First-principles data

Crystal, Symmetry, Case, Functional, Remark, Result
a-Si33.33O66.67, -, "Co_i, arithmetic mean over sites", DFT-r2SCAN, the same calculation in HSE06 failed its lab check; a learned potential made the glass, (+/2+) charge transition level above the VBM 1.32 eV; (0/+) charge transition level above the VBM 4.37 eV
Sc3Au2Zn3, "P-62m, hexagonal", -, r2SCAN+SOC, -, calculated energy gap 0.0 eV
gadolinium tantalate (010) with a RbErO2 (10-14) overlayer, -, -, r2SCAN+rVV10, -, work of separation (WoS) 0.92 J m-2; smallest cross-interface atomic separation 2.24 Å; interfacial dipole shift -2.12 eV
NaSmCl4, "P-1, triclinic", -, r2SCAN+rVV10, -, electron effective mass in a direction tilted 19 degrees from the a axis 1.1 mₑ; effective electron mass at 18° to the b* axis 1.5 mₑ; electron effective mass in a direction tilted 6 degrees from the c axis 12 mₑ
Co3PtCu4, "P2/m, monoclinic", -, PET-OMat-S (machine-learned potential), without LO-TO splitting, top zone-centre optical mode 267 cm^-1
cubic MnZrF6, -, "biaxially strained by +1% in the (001) plane, cell otherwise fixed", PBE0, -, highest spin moment of any atom 4.489 μ_B; strain-induced change in total energy 2.018 meV/atom; avg. in-plane stress (+ = tension) 1.778 GPa
Mg2PdIn2, "I4/mmm, tetragonal", -, DFT-r2SCAN, -, formation energy per atom -0.3 eV per atom
Fe5Pb, "P-3m1, trigonal", -, DFT-r2SCAN, -, formation energy per atom 0.2 eV per atom
LaOS (111)/copper indium telluride (001) heterojunction, -, -, r2SCAN+rVV10 with HSE06 band edges, -, valence band lineup (LaOS measured from CuInTe2) 0.22 eV; conduction band lineup (LaOS measured from CuInTe2) 1.90 eV
LaFeSi2, "Cmcm, orthorhombic", "(100)-oriented surface, film 6.2 angstroms in thickness", BEEF-vdW, -, average DOS within approximately ±0.2 eV of the Fermi level 0.614 states/eV per atom; near-E_F spin polarization -8.97 %; highest spin moment of any atom 2.085 μ_B
bcc tungsten (110) with a zirconium ditelluride (0001) overlayer, -, -, r2SCAN+rVV10, -, work of separation (WoS) 1.48 J m-2; smallest cross-interface atomic separation 2.72 Å; contact potential difference Φ(ZrTe2) − Φ(W) 0.0474 eV
Cs2CaMg2S4, "C2/m, monoclinic", -, DFT-r2SCAN, -, static dielectric constant ε_0 9